Calculated properties

[HSE06] Ga₂GeO₅ (space group Cmcm), Mg_Ga (remark: further charges may be stable): trap level E_t − E_v (0/−) = 0.71 eV, trap depth E_c − E_t (0/−) = 3.84 eV
[r2SCAN] CoIr (space group P4/mmm): density of states at the Fermi energy including spin-orbit interaction = 1.01 per eV per atom, spin-orbit-corrected cohesive energy E_coh = 5.45 eV per atom
[HSE06] Li₆CaCeO₆ (space group P3̄1c): calculated VBM–CBM gap = 4.52 eV
[r2SCAN] L12 erbium trialuminide: DOS at the Fermi level = 0.27 per eV per atom
[r²SCAN+rVV10] MgMn₂Te₄ (space group Fd3̄m): one-dimensional r.m.s. amplitude of vibration of magnesium atoms at 298 K = 0.129 angstrom, one-dimensional r.m.s. amplitude of vibration of manganese atoms at 298 K = 0.123 angstrom, one-dimensional r.m.s. amplitude of vibration of tellurium atoms at 298 K = 0.123 angstrom
[r2SCAN] La₂Pd₄AuAl₃ (space group P4̄m2): CIELAB lightness = 79, CIELAB red-green coordinate a* = 1, CIE b* = 6, CIELAB chroma = 6
[r2SCAN] Mo₃Ru₂N (space group P4₁32): DOS at the Fermi level = 0.95 per eV per atom
[r²SCAN+U+rVV10] Cr₂Ru₂O₁₁ (space group Pmmn): maximum atomic magnetic moment μ_max = 0.72 μB, magnetic polarization J = 0.00 T, abs(P(E_F)) = 0.00 %, min(E_non-FM) − E_FM = -47 meV per magnetic atom